- KScP₂Se₇ [C2, no. 5]: r²SCAN+rVV10 E above hull 0.0 meV/atom, E_coh 3.60 eV/atom, ρ_calc 3.70 g/cm3
- AlNO₄ [P2₁, no. 4]: DFT-PBEsol harmonic mean of the directional hole effective masses 3.460 m_e, G_Hill 23.64 GPa, isotropic Young's modulus in the Voigt–Reuss–Hill (VRH) scheme 61.03 GPa, ν_VRH 0.291, longitudinal wave speed cL in a polycrystal 5.530 km s⁻¹
- magnesium niobium iridium antimonide (MgNb₂Ir₃Sb₃) [Cc, no. 9]: DFT-r2SCAN me* (DOS) 0.59 m_e, effective conduction band density of states (300 K) 1.1e+19 cm^-3, energy of the next conduction band above the lowest one 0.68 eV, hole mass 1.9 m_e, hole DOS effective mass 4.9 m_e, Nv at 300 K 2.7e+20 cm^-3
- Ba2ZrH8 [Pnma]: DFT-HSE06 calculated minimum vertical gap between the valence and conduction bands 4.02 eV, calculated SOC-corrected band gap 3.84 eV
- calcium copper arsenide (CaCuAs) [P-6m2, no. 187]: DFT-PBEsol volume 19.7 Å³ per atom
- Cd₃Zn₃S₂Te₄ [Cm, no. 8], +0.5% biaxial strain parallel to (001): DFT-PBEsol lowest zone-centre optic mode frequency (negative when imaginary) 21.92 1/cm
- Cu(NH₃)₂Br [C2/c, no. 15], conduction electrons: r²SCAN + SOC (PF/τ)_max (300 K) 3.0 ×10¹⁰ W/(m K² s), (PF/τ)_max (600 K) 8.3 ×10¹⁰ W/(m K² s), (PF/τ)_max (900 K) 15 ×10¹⁰ W/(m K² s)
- Al₄Sb₃As [P2₁, no. 4]: DFT-r2SCAN E_f -0.20 eV/atom
- Mn₇Sb(PO₄)₁₂ [P1, no. 1]: r²SCAN+U P 3p orbital occupancy per atom 1.0, P 3p-band center vs. EF (occupied states) -5.18 eV, O 2p orbital occupancy per atom 5.0, O 2p-band center vs. EF (occupied states) -2.97 eV
- cesium protactinium uranium oxide (Cs₂PaUO₆) [Fm-3m, no. 225]: DFT-r2SCAN calculated band gap Eg 1.66 eV
- norsethite BaMg(CO₃)₂ [R-3c, no. 167], valence-band holes: HSE06 + SOC S at carrier concentration 1e+18 cm⁻³ and T = 300 K 624 μV K⁻¹, S at carrier concentration 1e+19 cm⁻³ and T = 300 K 426 μV K⁻¹, S at carrier concentration 1e+20 cm⁻³ and T = 300 K 234 μV K⁻¹, S at carrier concentration 1e+21 cm⁻³ and T = 300 K 80 μV K⁻¹
- MgPb₄SSe₄ [I4/m, no. 87]: DFT-HSE06 electron effective mass 0.21 m_e
- In₂Ga₂S₅Se [C2, no. 5]: DFT-r2SCAN electron effective mass 0.08 m_e
- V-Ir compound VIr₂ [I4₁/amd, no. 141], (001) surface plane, 17.3 Å slab: optB88-vdW workfunction 4.78 eV
- calcium hafnium tin nitride (Ca₂HfSnN₄) [R-3m, no. 166]: r²SCAN+rVV10 elastic shear modulus 125 GPa, elastic modulus 302 GPa
- VP₅O₁₅ [Pc, no. 7]: r²SCAN+rVV10 m(V) 0.79 μB
- sodium lead fluoride (Na₂PbF₄) [Fd-3m, no. 227]: r²SCAN shifted to the HSE06 gap direct absorption edge (α = 10 μm⁻¹) 5.49 eV, α_dir(589 nm) 0.00 per μm, maximum theoretical PV efficiency for a 0.5-micrometer-thick absorber (direct absorption only) 0.0 %
- Sm-Ni-In compound SmNiIn [P-62m, no. 189]: DFT-r2SCAN elastic tensor component C11 122 GPa, elastic tensor component C12 67.7 GPa, elastic tensor component C13 78.6 GPa, elastic tensor component C33 102 GPa, elastic tensor component C44 48.6 GPa
- magnesium gold antimonide (MgAuSb) [F-43m, no. 216]: DFT-r2SCAN average DOS within approximately ±0.2 eV of the Fermi level 0.139 states/eV per atom, Drude plasma energy ħω_p averaged over directions 2.459 eV, orientation-averaged ρλ product 53.14 10⁻¹⁶ Ω m²
- Y-Ni-Sn compound Y₃Ni₄Sn₄ [Immm, no. 71]: DFT-PBEsol (remark: without LO-TO splitting) maximum zone-center phonon frequency (no LO-TO splitting) 219 1/cm
- magnesium cadmium zinc telluride (Mg₃CdZn₂Te₆) [Cm, no. 8]: DD-RSH-CAM calculated largest spacing between adjacent energy levels near the Fermi level 2.642 eV, calculated energy gap between occupied and unoccupied states 2.642 eV
- cesium silver lead fluoride (Cs₂AgPbF₆) [Fm-3m, no. 225]: DFT-r2SCAN 4d-projected local density of states at the Fermi level per eV per silver atom 0.46, 6s-projected local density of states at the Fermi level per eV per lead atom 0.34, 6p-projected local density of states at the Fermi level per eV per lead atom 0.013, 2p-projected local density of states at the Fermi level per eV per fluorine atom 0.12
- ZnSnN2 [Pmc21]: DFT-HSE06 volume 13.4 Å³ per atom
- CuGaGeTe₄ [I-4, no. 82]: r²SCAN+rVV10 and r²SCAN centre wavenumber of the strongest Raman band 133 1/cm, percentage of the total Raman spectral area in the strongest line 41, Raman scattering efficiency of the most intense mode 69000 ×10⁻⁹ per cm per sr, Raman scattering efficiency integrated over the whole spectrum 170000 ×10⁻⁹ per cm per sr, average electronic contribution to the dielectric constant 12.98